DFT results

Cs₄CuKO₂S [P4/mmm] was studied in r2SCAN+rVV10, where its CBM effective mass equals 0.72 mₑ.
Within r²SCAN, BaCo₂Ga₂ [Fddd] is found to have a Ba 5p electron count per atom (filled states) of 5.9, an occupied Ba 5p band center relative to the Fermi level of -13.33 eV, a Co 3d electron count per atom (filled states) of 7.9, an occupied Co 3d band center relative to the Fermi level of -1.68 eV, a Ga 4s electron count per atom (filled states) of 1.4 and an occupied Ga 4s band center relative to the Fermi level of -6.32 eV.
Within r²SCAN, Ba₃O₅Rh [P4/mbm] is found to have an average Bader volume of Ba of 23.4 Å^3, an average Bader volume of Rh of 17.0 Å^3 and an average Bader volume of O of 14.8 Å^3.
R-3c Ti2O3(0001) on Fm-3m K2S(111) was studied in r2SCAN+rVV10 (remark: this method failed a lab check: work of separation), where its separation work equals 1.59 J m-2.